When Mn2CoGe (P4/mmm) is calculated with r2SCAN, the plasma frequency is 4.99 eV, the Fermi-surface rms average of v_F is 6.72 ×10⁵ m/s, the interconnect figure of merit ρλ is 14.2 ×10⁻¹⁶ Ω m², the min. plasma freq. is 4.80 eV, the plasma frequency along the direction where it is highest is 5.34 eV and the best-axis ρλ is 12.4 ×10⁻¹⁶ Ω m².
We ran r2SCAN on MgPd6Au5 (Immm, orthorhombic) and found that its plasma frequency is 5.00 eV, its Fermi-surface rms average of v_F is 5.91 ×10⁵ m/s, its interconnect figure of merit ρλ is 13.6 ×10⁻¹⁶ Ω m², its min. plasma freq. is 4.76 eV, its plasma frequency along the direction where it is highest is 5.36 eV and its best-axis ρλ is 12.6 ×10⁻¹⁶ Ω m².
When La8IrPt2C (P2/m, monoclinic) is calculated with r2SCAN, the plasma frequency is 1.85 eV, the Fermi-surface rms average of v_F is 2.11 ×10⁵ m/s, the interconnect figure of merit ρλ is 32.8 ×10⁻¹⁶ Ω m², the min. plasma freq. is 1.50 eV, the plasma frequency along the direction where it is highest is 2.09 eV and the best-axis ρλ is 28.2 ×10⁻¹⁶ Ω m².
We ran r2SCAN on ScPdAs (P6_3mc, hexagonal) and found that its plasma frequency is 0.34 eV, its Fermi-surface rms average of v_F is 2.31 ×10⁵ m/s, its min. plasma freq. is 0.28 eV and its plasma frequency along the direction where it is highest is 0.37 eV.
We ran r2SCAN on LaAl6 (P4/nbm, tetragonal) and found that its plasma frequency is 3.91 eV, its Fermi-surface rms average of v_F is 8.96 ×10⁵ m/s, its interconnect figure of merit ρλ is 31.4 ×10⁻¹⁶ Ω m², its min. plasma freq. is 2.41 eV, its plasma frequency along the direction where it is highest is 4.48 eV and its best-axis ρλ is 25.1 ×10⁻¹⁶ Ω m².
We ran r2SCAN on Sc6Ir2In (Immm, orthorhombic) and found that its plasma frequency is 1.58 eV, its Fermi-surface rms average of v_F is 1.42 ×10⁵ m/s, its interconnect figure of merit ρλ is 32.7 ×10⁻¹⁶ Ω m², its min. plasma freq. is 1.16 eV, its plasma frequency along the direction where it is highest is 1.81 eV and its best-axis ρλ is 26.0 ×10⁻¹⁶ Ω m².
We ran r2SCAN on Ba2SrAg6 (P6/mmm) and found that its plasma frequency is 4.01 eV, its Fermi-surface rms average of v_F is 7.25 ×10⁵ m/s, its interconnect figure of merit ρλ is 23.2 ×10⁻¹⁶ Ω m², its min. plasma freq. is 3.11 eV, its plasma frequency along the direction where it is highest is 4.39 eV and its best-axis ρλ is 20.2 ×10⁻¹⁶ Ω m².
When GdPt2Sn (P63/mmc) is calculated with r2SCAN, the plasma frequency is 4.87 eV, the Fermi-surface rms average of v_F is 6.36 ×10⁵ m/s, the interconnect figure of merit ρλ is 14.4 ×10⁻¹⁶ Ω m², the min. plasma freq. is 3.44 eV, the plasma frequency along the direction where it is highest is 5.44 eV and the best-axis ρλ is 11.9 ×10⁻¹⁶ Ω m².
When Rb3Pu3SnSe8 (R-3m, rhombohedral) is calculated with r2SCAN+rVV10, the plasma frequency is 1.10 eV, the Fermi-surface rms average of v_F is 1.38 ×10⁵ m/s, the interconnect figure of merit ρλ is 147 ×10⁻¹⁶ Ω m², the min. plasma freq. is 0.23 eV, the plasma frequency along the direction where it is highest is 1.34 eV and the best-axis ρλ is 101 ×10⁻¹⁶ Ω m².
When Pt5Zn4Ga (P4/mmm, tetragonal) is calculated with r2SCAN, the plasma frequency is 7.09 eV, the Fermi-surface rms average of v_F is 11.4 ×10⁵ m/s, the interconnect figure of merit ρλ is 11.9 ×10⁻¹⁶ Ω m², the min. plasma freq. is 6.43 eV, the plasma frequency along the direction where it is highest is 8.25 eV and the best-axis ρλ is 9.35 ×10⁻¹⁶ Ω m².
We ran r2SCAN on LaMgNi2 (Pnma) and found that its plasma frequency is 2.55 eV, its Fermi-surface rms average of v_F is 2.68 ×10⁵ m/s, its interconnect figure of merit ρλ is 22.6 ×10⁻¹⁶ Ω m², its min. plasma freq. is 2.48 eV, its plasma frequency along the direction where it is highest is 2.67 eV and its best-axis ρλ is 20.0 ×10⁻¹⁶ Ω m².
When Zr4GeAs (P4/mcc) is calculated with r2SCAN, the plasma frequency is 3.38 eV, the Fermi-surface rms average of v_F is 5.22 ×10⁵ m/s, the interconnect figure of merit ρλ is 24.7 ×10⁻¹⁶ Ω m², the min. plasma freq. is 1.85 eV, the plasma frequency along the direction where it is highest is 5.23 eV and the best-axis ρλ is 11.3 ×10⁻¹⁶ Ω m².
We ran r2SCAN on YGa3Al2 (C2/c, monoclinic) and found that its plasma frequency is 4.69 eV, its Fermi-surface rms average of v_F is 8.11 ×10⁵ m/s, its interconnect figure of merit ρλ is 19.4 ×10⁻¹⁶ Ω m², its min. plasma freq. is 4.11 eV, its plasma frequency along the direction where it is highest is 5.11 eV and its best-axis ρλ is 16.4 ×10⁻¹⁶ Ω m².
We ran r2SCAN+rVV10 on Y6BiSe5 (C2/m, monoclinic) and found that its plasma frequency is 3.70 eV, its Fermi-surface rms average of v_F is 5.47 ×10⁵ m/s, its interconnect figure of merit ρλ is 21.0 ×10⁻¹⁶ Ω m², its min. plasma freq. is 3.26 eV, its plasma frequency along the direction where it is highest is 3.91 eV and its best-axis ρλ is 19.2 ×10⁻¹⁶ Ω m².
We ran r2SCAN on Ti4CoGa3 (Pmm2, orthorhombic) and found that its plasma frequency is 2.80 eV, its Fermi-surface rms average of v_F is 2.61 ×10⁵ m/s, its interconnect figure of merit ρλ is 18.5 ×10⁻¹⁶ Ω m², its min. plasma freq. is 1.04 eV, its plasma frequency along the direction where it is highest is 4.30 eV and its best-axis ρλ is 8.69 ×10⁻¹⁶ Ω m².
We ran r2SCAN on LaPt2GaSi (P4/nmm, tetragonal) and found that its plasma frequency is 4.28 eV, its Fermi-surface rms average of v_F is 5.14 ×10⁵ m/s, its interconnect figure of merit ρλ is 14.4 ×10⁻¹⁶ Ω m², its min. plasma freq. is 1.96 eV, its plasma frequency along the direction where it is highest is 5.06 eV and its best-axis ρλ is 10.4 ×10⁻¹⁶ Ω m².
We ran r2SCAN on La2RuCu (Amm2) and found that its plasma frequency is 3.83 eV, its Fermi-surface rms average of v_F is 4.49 ×10⁵ m/s, its interconnect figure of merit ρλ is 15.5 ×10⁻¹⁶ Ω m², its min. plasma freq. is 3.36 eV, its plasma frequency along the direction where it is highest is 4.19 eV and its best-axis ρλ is 13.1 ×10⁻¹⁶ Ω m².
When Sr2CuAu2 (C2/m, monoclinic) is calculated with r2SCAN, the plasma frequency is 3.38 eV, the Fermi-surface rms average of v_F is 4.96 ×10⁵ m/s, the interconnect figure of merit ρλ is 25.0 ×10⁻¹⁶ Ω m², the min. plasma freq. is 2.92 eV, the plasma frequency along the direction where it is highest is 3.91 eV and the best-axis ρλ is 20.8 ×10⁻¹⁶ Ω m².
When MoCr4Al (F-43m, cubic) is calculated with r2SCAN, the plasma frequency is 4.71 eV, the Fermi-surface rms average of v_F is 4.44 ×10⁵ m/s and the interconnect figure of merit ρλ is 10.1 ×10⁻¹⁶ Ω m².
We ran r2SCAN on Au7Zn (Fm-3m) and found that its plasma frequency is 7.64 eV, its Fermi-surface rms average of v_F is 11.5 ×10⁵ m/s and its interconnect figure of merit ρλ is 10.0 ×10⁻¹⁶ Ω m².
When Cu3Ag2In8 (Cmmm, orthorhombic) is calculated with r2SCAN, the plasma frequency is 6.61 eV, the Fermi-surface rms average of v_F is 10.4 ×10⁵ m/s, the interconnect figure of merit ρλ is 12.5 ×10⁻¹⁶ Ω m², the min. plasma freq. is 6.22 eV, the plasma frequency along the direction where it is highest is 6.85 eV and the best-axis ρλ is 12.1 ×10⁻¹⁶ Ω m².
We ran r2SCAN on Ca3AuSi3 (C2/m, monoclinic) and found that its plasma frequency is 2.68 eV, its Fermi-surface rms average of v_F is 5.35 ×10⁵ m/s, its interconnect figure of merit ρλ is 37.8 ×10⁻¹⁶ Ω m², its min. plasma freq. is 1.38 eV, its plasma frequency along the direction where it is highest is 3.66 eV and its best-axis ρλ is 21.7 ×10⁻¹⁶ Ω m².
When CaLaY2Te4 (P2/m) is calculated with r2SCAN+rVV10, the plasma frequency is 4.02 eV, the Fermi-surface rms average of v_F is 6.20 ×10⁵ m/s, the interconnect figure of merit ρλ is 20.0 ×10⁻¹⁶ Ω m², the min. plasma freq. is 3.81 eV, the plasma frequency along the direction where it is highest is 4.27 eV and the best-axis ρλ is 18.1 ×10⁻¹⁶ Ω m².
When Y2Pt4AuSi3 (P-4m2, tetragonal) is calculated with r2SCAN, the plasma frequency is 4.50 eV, the Fermi-surface rms average of v_F is 4.90 ×10⁵ m/s, the interconnect figure of merit ρλ is 12.4 ×10⁻¹⁶ Ω m², the min. plasma freq. is 3.53 eV, the plasma frequency along the direction where it is highest is 4.91 eV and the best-axis ρλ is 10.4 ×10⁻¹⁶ Ω m².
When Y2ScMgO (P4/mmm, tetragonal) is calculated with r2SCAN, the plasma frequency is 2.97 eV, the Fermi-surface rms average of v_F is 3.11 ×10⁵ m/s, the interconnect figure of merit ρλ is 18.3 ×10⁻¹⁶ Ω m², the min. plasma freq. is 2.86 eV, the plasma frequency along the direction where it is highest is 3.03 eV and the best-axis ρλ is 17.6 ×10⁻¹⁶ Ω m².
When ScIn (P4/mmm, tetragonal) is calculated with r2SCAN, the plasma frequency is 3.98 eV, the Fermi-surface rms average of v_F is 4.98 ×10⁵ m/s, the interconnect figure of merit ρλ is 17.6 ×10⁻¹⁶ Ω m², the min. plasma freq. is 3.89 eV, the plasma frequency along the direction where it is highest is 4.02 eV and the best-axis ρλ is 16.8 ×10⁻¹⁶ Ω m².
We ran r2SCAN on TaMn2Pd8 (C2/m, monoclinic) and found that its plasma frequency is 2.19 eV, its Fermi-surface rms average of v_F is 2.31 ×10⁵ m/s, its interconnect figure of merit ρλ is 27.5 ×10⁻¹⁶ Ω m², its min. plasma freq. is 1.96 eV, its plasma frequency along the direction where it is highest is 2.46 eV and its best-axis ρλ is 23.0 ×10⁻¹⁶ Ω m².
We ran r2SCAN on rutile-type RhO2 and found that its plasma frequency is 3.16 eV, its Fermi-surface rms average of v_F is 3.06 ×10⁵ m/s, its interconnect figure of merit ρλ is 16.1 ×10⁻¹⁶ Ω m², its min. plasma freq. is 2.94 eV, its plasma frequency along the direction where it is highest is 3.27 eV and its best-axis ρλ is 15.8 ×10⁻¹⁶ Ω m².
We ran r2SCAN on ordered AgGa1.5Al0.5 (C2/m, monoclinic) and found that its plasma frequency is 5.46 eV, its Fermi-surface rms average of v_F is 9.04 ×10⁵ m/s, its interconnect figure of merit ρλ is 15.9 ×10⁻¹⁶ Ω m², its min. plasma freq. is 4.44 eV, its plasma frequency along the direction where it is highest is 7.00 eV and its best-axis ρλ is 10.6 ×10⁻¹⁶ Ω m².
When NbFe6Ge6 (P6/mmm, hexagonal) is calculated with r2SCAN, the plasma frequency is 2.32 eV, the Fermi-surface rms average of v_F is 2.28 ×10⁵ m/s, the interconnect figure of merit ρλ is 24.2 ×10⁻¹⁶ Ω m², the min. plasma freq. is 2.04 eV, the plasma frequency along the direction where it is highest is 2.79 eV and the best-axis ρλ is 20.9 ×10⁻¹⁶ Ω m².
When Y3AuZn2 (P4/mmm, tetragonal) is calculated with r2SCAN, the plasma frequency is 3.81 eV, the Fermi-surface rms average of v_F is 4.26 ×10⁵ m/s, the interconnect figure of merit ρλ is 15.2 ×10⁻¹⁶ Ω m², the min. plasma freq. is 3.31 eV, the plasma frequency along the direction where it is highest is 4.04 eV and the best-axis ρλ is 13.8 ×10⁻¹⁶ Ω m².
When Ag2Te3Se4 (C2/c, monoclinic) is calculated with r2SCAN+rVV10, the plasma frequency is 1.77 eV, the Fermi-surface rms average of v_F is 3.06 ×10⁵ m/s, the interconnect figure of merit ρλ is 52.1 ×10⁻¹⁶ Ω m², the min. plasma freq. is 1.33 eV, the plasma frequency along the direction where it is highest is 2.40 eV and the best-axis ρλ is 31.2 ×10⁻¹⁶ Ω m².